Nb1 Te3 Zr1 (C2/m, #12) / r2SCAN+rVV10 / resistivity × MFP, worst axis 179 ×10⁻¹⁶ Ω m²
Mg2Au2Zn (Immm) / r²SCAN / resistivity × MFP, worst axis 12.9 ×10⁻¹⁶ Ω m²